First-principles data

At the the study of a defect in HSE06 (with r2SCAN+rVV10's lattice and size correction) level, a H_{i} center in zircon-type YVO4 shows an interstitial hydrogen's donor level below the conduction-band bottom, by HSE06 of 1.41 eV, a defect's deepest level by HSE06, from the nearer band edge of 1.41 eV and a formation energy of interstitial H⁺ at the valence-band top, from H2 gas, by HSE06 of -2.20 eV.